Compound  Symmetry  Method  Result
tetragonal KNb2Ni8Bi2  No. 139  r²SCAN  unit-cell volume 432.9 Å³; number of formula units Z 2
Cd3O2Cl2  P21/c  r²SCAN  unit cell volume 259.4 Å³; number of atoms in the cell 14
orthorhombic Li2C2 (dilithium acetylide)  No. 71  r2SCAN+rVV10  volume of the unit cell 92.24 Å³; number of formula units Z 2
trigonal NiAuAl2  No. 156  rSCAN  conventional cell volume 59.01 Å³; number of formula units Z 1